Within PBEsol+DMFT, TaTiV₂N₄ (space group Pmm2) is found to have a maximum dynamically screened moment of a d shell in the paramagnetic state of 0.403 μB, a largest instantaneous d-shell moment m_inst of 1.729 μB and a mass enhancement m*/m of 1.347.
Within PBEsol+DMFT, Fe₂BC (space group Amm2) is found to have a maximum dynamically screened moment of a d shell in the paramagnetic state of 1.274 μB, a largest instantaneous d-shell moment m_inst of 2.119 μB and a mass enhancement m*/m of 2.795.
Within PBEsol+DMFT, Zr₂FeIr₂CoAl₂ (space group P4̄m2) (uniaxial strain ∥ [001]: +0.5%) is found to have a maximum dynamically screened moment of a d shell in the paramagnetic state of 0.607 μB, a largest instantaneous d-shell moment m_inst of 1.698 μB and a mass enhancement m*/m of 1.880.